With DFT (r2SCAN), we obtain for MgZn5Se6 (P-62m) a mean electron mass of 0.15 electron masses. Calculations on Na2B2S7 (C2/c) with DFT (r2SCAN) yield a mean electron mass of 0.87 electron masses. With DFT (r2SCAN), we obtain for Cs2NpO2F4 (C2/m, no. 12) a mean electron mass of 46.00 electron masses. Calculations on ScIn3S6 (R3, no. 146) with TASK yield a mean electron mass of 0.55 electron masses. Calculations on cubic CsCdCl3 (Pm-3m, no. 221) with DFT (PBEsol) yield a mean electron mass of 0.24 electron masses. With mBJ, we obtain for LiSr2AuO4 (P4/mmm) (+1% biaxial strain in the (001) plane) a mean electron mass of 1.43 electron masses. Calculations on AgPb2US5 (Cmc21, no. 36) with r2SCAN+rVV10 yield a mean electron mass of 11.00 electron masses. With r2SCAN+rVV10, we obtain for KAuCl2 (R-3m, no. 166) a mean electron mass of 0.59 electron masses. Calculations on Mg3ZnSi2O8 (P-3m1) with SCAN+rVV10 yield a mean electron mass of 0.40 electron masses. Calculations on Pb6SnSTe6 (R3m) with DFT (r2SCAN) (remark: doubtful) yield a mean electron mass of 0.15 electron masses. With mTASK, we obtain for Al2SeSBr2 (Pm, no. 6) (remark: doubtful) a mean electron mass of 0.48 electron masses. With r2SCAN+rVV10, we obtain for Rb2NiAs2 (Cmcm, no. 63) a mean electron mass of 0.38 electron masses. With OFR2, we obtain for IrAsS (Pmn21, no. 31) a mean electron mass of 0.53 electron masses. With optB88-vdW, we obtain for C8H4As2 (P21/c) (at 4 GPa) (remark: doubtful) a mean electron mass of 0.33 electron masses. With r2SCAN+U, we obtain for Li2NiMn2O6 (Cmce, no. 64) a mean electron mass of 7.10 electron masses. Calculations on C12H18Cl4N2 (P-1, no. 2) with r2SCAN+rVV10 yield a mean electron mass of 12.00 electron masses.